## Al4Mo (space group I4/m)
DFT-LDA results
volume of the conventional unit cell (Z = 2): 147.6 Å³

## NiCoAs (space group Pnma)
MACE-MPA-0 (machine-learned potential) results
volume of the conventional unit cell: 148.1 Å³
number of formula units Z: 4